Within r²SCAN, monoclinic RbCmW2O8 (C2/c, No. 15) is found to have a total moment μ_tot of 0.00 μB per formula unit.

Within r²SCAN+rVV10, trigonal Cm2SiBr2 (P-3m1, No. 164) is found to have a total moment μ_tot of 14 μB per formula unit, a μ_0M_s of 1.09 T and a spin polarization at the Fermi level of 100 %.